DFT results

| Formula | Space group | Method | Result |
|---|---|---|---|
| yttrium metaborate | Pbcn | DFT-HSE06 | unit cell volume (40 atoms) 390.0 Å³; volume per atom 9.750 Å³ |
| BaMg4Ge2Si | P4/mmm | DFT-r2SCAN | volume of the conventional unit cell (8 atoms) 186.1 Å³; volume per atom 23.27 Å³ |
| AuSn3Se4 | I4/mmm | r²SCAN+rVV10 | unit-cell volume (16 atoms) 392.6 Å³ |
| Ag2HgO2 | P4_12_12 | r²SCAN+rVV10 | volume of the conventional unit cell (Z = 4) 313.2 Å³ |
| Pb2TiRuO6 | P4/mmm | DFT-PBE | cell volume 125.0 Å³; number of formula units Z 1 |
| MgTi2O4 | Cmcm | revPBE | unit cell volume 285.8 Å³; number of formula units Z 4 |
| weberite-type Sm3TaO7 | C222_1 | DFT-r2SCAN | unit cell volume 623.0 Å³; number of atoms in the cell 44 |
| C3H5N9 | P-1 | rVV10 | cell volume (34 atoms) 329.5 Å³ |
| MoReTe4 | P-6m2 | rev-vdW-DF2 | unit cell volume 153.0 Å³; number of formula units Z 1; volume per atom 25.49 Å³ |
| Ca2Pt4AuGe3 | P-4m2 | DFT-r2SCAN | unit cell volume (Z = 1) 190.5 Å³; volume per atom 19.05 Å³ |
| hcp Y | P63/mmc | DFT-PBE | conventional cell volume (2 atoms) 65.59 Å³ |
| La2AsBi | Imma | DFT-r2SCAN | cell volume 1063 Å³; number of atoms in the cell 32 |
| BaCdBiF | P4/nmm | DFT-PBE | cell volume 221.2 Å³; number of atoms in the cell 8; volume per atom 27.65 Å³ |
| Co4InSn4Pb3 | Amm2 | SevenNet-l3i5 (machine-learned potential) | volume of the conventional unit cell 478.7 Å³; number of atoms in the cell 24 |
| rock-salt LaP | Fm-3m | DFT-r2SCAN | volume of the unit cell (Z = 4) 223.3 Å³ |
| HgAl2S2 | R-3m | vdW-DF3-opt2 | unit cell volume (hexagonal axes, 15 atoms) 362.4 Å³ |